DFT results

Within r2SCAN+rVV10, Fm-3m HfO2(111) on F-43m InSb(111)A is found to have a work of separation of 0.369 J/m² and a shortest distance across of 2.81 Å.
Within r2SCAN+rVV10, Bi3Se4 (0001) (R-3m) on tellurium dioxide (101) (P41212) (remark: this method failed a lab check: work of separation) is found to have a work of separation of 0.214 J/m².
Within r2SCAN+rVV10, Fm-3m RbBr(100) on P-421m AgYTe2(001) is found to have a work of separation of 0.386 J/m², a shortest distance across of 2.97 Å and an interface dipole of -1.25 eV.
Within r2SCAN+rVV10, holmium (0001) (P63/mmc) on iridium (111) (Fm-3m) is found to have a work of separation of 5.01 J/m², a shortest distance across of 2.54 Å and a contact potential of -2.25 eV.
Within r2SCAN+rVV10, Bi3Se4 (0001) (R-3m) on LaCu2 (0001) (P6/mmm) is found to have a work of separation of 2.12 J/m², a shortest distance across of 3.04 Å and a contact potential of 1.93 eV.
Within r2SCAN+rVV10, titanium (0001) (P63/mmc) on BaMg2Bi2 (0001) (P-3m1) (remark: this method failed a lab check: work of separation) is found to have a work of separation of 1.94 J/m².
nickel antimonide (10-11) (P63/mmc) on barium zirconate (100) (Pm-3m) was studied in r2SCAN+rVV10 (remark: this method failed a lab check: work of separation), where its work of separation equals 1.41 J/m².
Within r2SCAN+rVV10, zinc selenide (110) (F-43m) on arsenic telluride (201) (C2/m) is found to have a work of separation of 0.18 J/m², a shortest distance across of 2.86 Å and an interface dipole of 0.34 eV.
niobium (110) (Im-3m) on osmium diphosphide (101) (Pnnm) was studied in r2SCAN+rVV10 (remark: this method failed a lab check: work of separation), where its work of separation equals 4.68 J/m².
the TiSi-terminated Mn5Si3-type pentatitanium trisilicide (10−11)/lead (111) interface was studied in r2SCAN+rVV10, where its work of separation equals 1.69 J/m², its work of adhesion (at most twice the metal's surface energy) equals 0.93 J/m², its contact angle equals 0 degrees and its spacing equals 1.77 Å.
Within r2SCAN+rVV10, Fm-3m PbSe(110) on Cmc21 Mg2PN3(100) is found to have a work of separation of 0.78 J/m², a shortest distance across of 2.38 Å and an interface dipole of 1.11 eV.
InGaAs2 (112) (P-4m2) [zincblende (110)] on nickel ferrite (100) (Imma) [spinel (110)] was studied in r2SCAN+rVV10, where its work of separation equals 1.44 J/m², its shortest distance across equals 1.91 Å and its interface dipole equals -0.38 eV.
Within r2SCAN+rVV10, gallium oxide (0001) (R-3c) on tellurium dioxide (101) (P41212) is found to have a work of separation of 1.29 J/m², a shortest distance across of 1.89 Å and an interface dipole of 1.11 eV.
Within r2SCAN+rVV10, thorium (100) (Fm-3m) on praseodymium nitride (100) (Fm-3m) (remark: this method failed a lab check: work of separation) is found to have a work of separation of 2.44 J/m².
Within r2SCAN+rVV10, carbon (0001) (P63/mmc) on gallium fluoride (0001) (R-3c) (remark: this method failed a lab check: work of separation) is found to have a work of separation of 0.133 J/m².
P-31m InSiTe3(0001) on I4/mmm Ba4Sb2O(001) was studied in r2SCAN+rVV10, where its work of separation equals 0.487 J/m², its shortest distance across equals 3.53 Å and its interface dipole equals 1.19 eV.
Within r2SCAN+rVV10, potassium fluoride (100) (Fm-3m) on RbNdO2 (10-14) (R-3m) is found to have a work of separation of 0.812 J/m², a shortest distance across of 2.56 Å and an interface dipole of -0.318 eV.
Ti5Te4 (110) (I4/m) on titanium carbide (100) (Fm-3m) was studied in r2SCAN+rVV10, where its work of separation equals 0.95 J/m², its shortest distance across equals 2.10 Å and its contact potential equals -0.70 eV.
Within r2SCAN+rVV10, cobalt disulfide (100) (Pa-3) on copper disulfide (100) (Pa-3) is found to have a work of separation of 1.37 J/m², a shortest distance across of 2.27 Å and a contact potential of -0.226 eV.
gallium antimonide (100) (F-43m) on yttrium indium oxide (10-10) (P63cm) was studied in r2SCAN+rVV10, where its work of separation equals 1.21 J/m², its shortest distance across equals 1.89 Å and its interface dipole equals 1.31 eV.
molybdenum diselenide (0001) (P63/mmc) on gallium arsenide (110) (F-43m) was studied in r2SCAN+rVV10, where its work of separation equals 0.264 J/m², its shortest distance across equals 3.52 Å and its interface dipole equals 0.0426 eV.
Within r2SCAN+rVV10, Na3AgO2 (110) (Ibam) on Mg2NF (001) (I41/amd) is found to have a work of separation of 0.95 J/m², a shortest distance across of 1.92 Å and an interface dipole of -0.99 eV.
Within r2SCAN+rVV10, yttrium disilicide (001) (I41/amd) on CdZnTe2 (001) (P-4m2) [zincblende (100)] (remark: this method failed a lab check: work of separation) is found to have a work of separation of 0.57 J/m².
Pb(111) on Sr-ended SrHfO3(101) (orthorhombic perovskite structure) was studied in r2SCAN+rVV10 (remark: this method failed a lab check: a work of adhesion's change between two substrates), where its work of separation equals 0.54 J/m², its work of adhesion (at most twice the metal's surface energy) equals 0.54 J/m² and its contact angle equals 81 degrees.